Calculated properties

| Crystal | Symmetry | Functional | Lowest q = 0 optical phonon frequency ν_opt (minus sign if imaginary) [1/cm] | Mean electronic dielectric constant ε∞ | Orientationally averaged refractive index in the long-wavelength limit |
|---|---|---|---|---|---|
| AlGa2PO7 | Cm | r2SCAN | 75.53 | 3.056 | 1.748 |